Within r2SCAN, Nb2AuZn3 [R-3m] is found to have a ρ of 10.32 g/cm³, a cohesive energy (E_coh) of 3.64 eV per atom and a DOS at EF of 0.406 per eV per atom.